According to PET-OMat-S (machine-learned potential), cubic CoTa7 in Im-3m has a cell volume V (16 atoms) of 276.7 Å³ and a volume per atom of 17.30 Å³. At the hybrid DFT (HSE06) level, rhombohedral BiBaO3 shows a cell volume V (hexagonal axes, Z = 6) of 493.0 Å³. At the DFT-PBEsol level, tetragonal Zn3Ti2Hf in P4/mmm shows a cell volume V of 94.09 Å³, a number of atoms in the cell of 6 and a volume per atom of 15.68 Å³. At the SevenNet-l3i5 (machine-learned potential) level, tetragonal BiCu2LaO2S2 in P4mm shows a cell volume V (Z = 1) of 135.3 Å³ and a volume per atom of 16.91 Å³. According to DFT (r2SCAN), monoclinic KSeBiS in Cm has a cell volume V (8 atoms) of 256.1 Å³. According to HISS, HfV2O4 in I41/amd has a cell volume V of 291.7 Å³ and a number of formula units Z of 4. At the EAM (force field) level, tetragonal Cu4Pt in I4/m shows a cell volume V (10 atoms) of 117.2 Å³. According to DFT-PBEsol, Mg2ZnBN3 in I4/mmm has a cell volume V (28 atoms) of 292.6 Å³.